When hexagonal Cs2SnGe3O9 (space group P63/m) (gap: G0W0) is calculated with G0W0 from r2SCAN, the minimum vertical gap from one-shot GW before the excitonic correction is 6.02 eV.